With GGA-PBEsol, we obtain for C15 Laves phase V2Ta an average DOS within approximately ±0.2 eV of the Fermi level of 1.492 states/eV per atom.

Calculations on PtZn7 (space group Fm-3m) (+1.5% biaxial strain in the (110) plane) with SCAN yield an average DOS within approximately ±0.2 eV of the Fermi level of 0.230 states/eV per atom.

With LDA+SOC, we obtain for V2TaSi6 (space group C222) (at p = 2.5 GPa) an average DOS within approximately ±0.2 eV of the Fermi level of 0.481 states/eV per atom.

With HSE06, we obtain for the (100) facet of Ru2ScP2 (space group I4/mmm) (4.0 Å thick) an average DOS within approximately ±0.2 eV of the Fermi level of 0.590 states/eV per atom.

With r2SCAN+SOC, we obtain for NiAs-type NbS (uniaxial strain ε = -0.75% along [11-20]) an average DOS within approximately ±0.2 eV of the Fermi level of 0.657 states/eV per atom, a mean Fermi velocity ⟨v_F⟩ of 5.340 10⁵ m/s, a strain energy of 0.469 meV per atom and a longitudinal stress in uniaxial tension (+) or compression (−) of -1.240 GPa.

Calculations on Cu6MoTi (space group P4/mmm) with vdW-DF-cx yield an average DOS within approximately ±0.2 eV of the Fermi level of 0.554 states/eV per atom.

Calculations on In4NAsSb2 (space group P3m1) with BEEF-vdW yield an average DOS within approximately ±0.2 eV of the Fermi level of 0.215 states/eV per atom.

With LDA, we obtain for ScTi2Al4 (space group I4/mmm) an average DOS within approximately ±0.2 eV of the Fermi level of 0.975 states/eV per atom.

With rVV10, we obtain for NbS2 (space group R-3m) (-1.5% (0001) biaxial strain, out-of-plane dimension fixed) an average DOS within approximately ±0.2 eV of the Fermi level of 0.601 states/eV per atom, a mean Fermi velocity ⟨v_F⟩ of 4.318 10⁵ m/s, a strain energy of 4.946 meV per atom and a ⟨σ_∥⟩ (tension positive) of -2.737 GPa.

Calculations on TiIrRhIn (space group I-4m2) with r²SCAN yield an average DOS within approximately ±0.2 eV of the Fermi level of 0.285 states/eV per atom, a mean Fermi velocity ⟨v_F⟩ of 6.536 10⁵ m/s, a direction-averaged Drude plasma frequency of 4.638 eV, a c-axis Drude plasma frequency of 7.585 eV, an orientation-averaged ρλ product of 15.64 10⁻¹⁶ Ω m² and a product of resistivity and electron mean free path in the ab plane of 89.91 10⁻¹⁶ Ω m².

Calculations on W3Ga (space group Pm-3n) with r²SCAN yield an average DOS within approximately ±0.2 eV of the Fermi level of 0.364 states/eV per atom, a Hill shear modulus of 145.7 GPa, an isotropic Young's modulus in the Voigt–Reuss–Hill (VRH) scheme of 371.5 GPa, a single-crystal elastic constant C11 of 544.3 GPa, a single-crystal elastic constant C12 of 140.8 GPa and a single-crystal elastic constant C44 of 116.9 GPa.

With r²SCAN, we obtain for Sc2Cu3Ga (space group R-3m) an average DOS within approximately ±0.2 eV of the Fermi level of 0.572 states/eV per atom.

With GGA-PBEsol, we obtain for the (010) facet of Ni2Ti4P3 (space group Amm2) (5.4 Å thick) an average DOS within approximately ±0.2 eV of the Fermi level of 1.224 states/eV per atom.

Calculations on SrMgZnGa2 (space group I-4m2) (at 4 GPa) with GGA-PBEsol yield an average DOS within approximately ±0.2 eV of the Fermi level of 0.401 states/eV per atom.

With rSCAN, we obtain for GaCuPdIr (space group F-43m) (biaxial ε_∥ = +2%, (001) plane) an average DOS within approximately ±0.2 eV of the Fermi level of 0.324 states/eV per atom, a mean Fermi velocity ⟨v_F⟩ of 6.147 10⁵ m/s, a strain energy of 6.750 meV per atom and a ⟨σ_∥⟩ (tension positive) of 4.122 GPa.

Calculations on CuPt2Co3 (space group C2/m) with GGA-PBEsol yield an average DOS within approximately ±0.2 eV of the Fermi level of 0.840 states/eV per atom, a degree of spin polarisation around E_F of -59.77 % and a largest atomic spin magnetic moment of 1.799 Bohr magnetons.

With MS1, we obtain for Al3Ni2Ru (space group P4/mmm) an average DOS within approximately ±0.2 eV of the Fermi level of 0.319 states/eV per atom.

With optB88-vdW, we obtain for Nb4AsP3 (space group C2) (+1.5% biaxial strain in the (001) plane, other dimensions held) an average DOS within approximately ±0.2 eV of the Fermi level of 0.147 states/eV per atom.

Calculations on the (100) surface of HfNiGe (space group Pnma) (9.7 Å film) with r²SCAN yield an average DOS within approximately ±0.2 eV of the Fermi level of 0.507 states/eV per atom.

Calculations on Mo2Zr3HfSi4 (space group Amm2) (biaxial ε_∥ = -2%, (001) plane) with rMS-RPBEl (remark: doubtful: the average over energy may be far from the value at the Fermi level itself, and can even change the other way) yield an average DOS within approximately ±0.2 eV of the Fermi level of 0.326 states/eV per atom.

With r²SCAN, we obtain for Pd4Pt4Fe (space group I4/mmm) an average DOS within approximately ±0.2 eV of the Fermi level of 0.822 states/eV per atom, a degree of spin polarisation around E_F of -16.89 % and a largest atomic spin magnetic moment of 3.530 Bohr magnetons.

Calculations on LaCu4Ag2 (space group I4/mmm) with LDA+SOC yield an average DOS within approximately ±0.2 eV of the Fermi level of 0.625 states/eV per atom.

Calculations on GaTa2B (space group R3m) with AM05 yield an average DOS within approximately ±0.2 eV of the Fermi level of 0.314 states/eV per atom and a mean Fermi velocity ⟨v_F⟩ of 4.967 10⁵ m/s.

With r²SCAN, we obtain for CoSe (space group P63/mmc) an average DOS within approximately ±0.2 eV of the Fermi level of 0.722 states/eV per atom, a mean Fermi velocity ⟨v_F⟩ of 3.378 10⁵ m/s, a Hill shear modulus of 49.00 GPa, an isotropic Young's modulus in the Voigt–Reuss–Hill (VRH) scheme of 131.7 GPa, a single-crystal elastic constant C11 of 222.7 GPa and a single-crystal elastic constant C12 of 100.2 GPa.

With r2SCAN+rVV10, we obtain for LiCoBa2N (space group P4/mmm) an average DOS within approximately ±0.2 eV of the Fermi level of 0.515 states/eV per atom.

Calculations on InLi7 (space group P-1) with HISS yield an average DOS within approximately ±0.2 eV of the Fermi level of 0.281 states/eV per atom, a Hill shear modulus of 9.06 GPa, an isotropic Young's modulus in the Voigt–Reuss–Hill (VRH) scheme of 23.35 GPa, a Poisson's ratio (Voigt–Reuss–Hill average) of 0.288, a longitudinal sound velocity v_l (polycrystalline) of 4.186 km/s and a S-wave velocity of the polycrystalline material of 2.283 km/s.

Calculations on WTaS2Te2 (space group P3m1) with rev-vdW-DF2 yield an average DOS within approximately ±0.2 eV of the Fermi level of 0.564 states/eV per atom.

Calculations on InAu (space group Pnma) (uniaxial strain ε = +2.4% along [100]) with HSE06 yield an average DOS within approximately ±0.2 eV of the Fermi level of 0.251 states/eV per atom and a longitudinal stress in uniaxial tension (+) or compression (−) of 0.613 GPa.

Calculations on antiperovskite AlLa3C (in the unit cell of La3AlO) with r2SCAN-L yield an average DOS within approximately ±0.2 eV of the Fermi level of 0.714 states/eV per atom.

Calculations on 1T-VSe2 (space group P-3m1) (+1.6% biaxial strain in the (0001) plane, other dimensions held) with rVV10 yield an average DOS within approximately ±0.2 eV of the Fermi level of 0.625 states/eV per atom, a mean Fermi velocity ⟨v_F⟩ of 1.920 10⁵ m/s, a degree of spin polarisation around E_F of 40.59 %, a largest atomic spin magnetic moment of 1.020 Bohr magnetons, a strain energy of 3.357 meV per atom and a ⟨σ_∥⟩ (tension positive) of 1.508 GPa.

Calculations on PdCo (space group Pm-3m) with GGA-PBEsol yield an average DOS within approximately ±0.2 eV of the Fermi level of 1.613 states/eV per atom, a mean Fermi velocity ⟨v_F⟩ of 2.444 10⁵ m/s, a degree of spin polarisation around E_F of -87.48 % and a largest atomic spin magnetic moment of 1.942 Bohr magnetons. In the lab, PdCo (phase not stated) shows an ordered moment of 2 μB (for Co, neutron diffraction).

With vdW-DF2, we obtain for Ga2Al4IrCe (space group P4/mmm) (+4.5% shear deformation between [110] and [001]) an average DOS within approximately ±0.2 eV of the Fermi level of 1.243 states/eV per atom, a strain energy of 5.909 meV per atom and a stress in shear of 2.113 GPa.